PuTcB$_2$ in Pnma, #62 / r2SCAN meta-GGA / formation energy from the elements: -0.48 eV atom⁻¹
C$_{16}$H$_{20}$Cl$_2$CuN$_8$O$_6$ in P$\bar{1}$, #2 / r²SCAN+rVV10 / energy above the hull (EAH): 189 meV/atom / cohesive energy per atom: 4.74 eV atom⁻¹ / mass density: 1.90 g/cm3
cubic Ir(110)/trigonal La$_2$O$_3$(0001) / r²SCAN+rVV10 (remark: this method failed a lab check: work of separation) / interface separation energy: 1.76 J/m2
Fe$_3$Pt$_2$Ni (110) surface in P4/mmm, #123, film thickness 11.2 Å / HISS / work function: 4.63 eV
Ba$_3$Fe$_2$Ge$_4$O$_{14}$ in C2, #5 / r²SCAN+U / average electron effective mass: 33.00 m0
ErMn$_2$O$_5$ in Pbam, #55 / r²SCAN+U / avg. Bader vol. (Er): 12.2 Å3 / avg. Bader vol. (Mn): 7.6 Å3 / avg. Bader vol. (O): 11.7 Å3
Ta$_2$TiC$_3$ in P$\bar{3}$m1, #164, neutral Ta vacancy (site 2 of 2), 48-atom supercell, referenced to the pure elements / HSE06 hybrid DFT (remark: doubtful: it includes the strain energy of another functional's geometry) / energy of formation: 5.78 eV
lanthanum diselenide in P2$_1$/c, #14 / HSE06 with spin–orbit coupling / Seebeck coefficient along the maximum-conductivity direction at zero doping and T = 600 K: 380 μV/K / Seebeck coefficient along the maximum-conductivity direction at zero doping and T = 900 K: 294 μV/K / thermopower S at 600 K (undoped, direction of second-highest electrical conductivity): 166 μV/K / thermopower S at 900 K (undoped, direction of second-highest electrical conductivity): 143 μV/K / thermoelectric power of the undoped crystal along its least conducting principal axis at 600 K: -623 μV/K / thermoelectric power of the undoped crystal along its least conducting principal axis at 900 K: -459 μV/K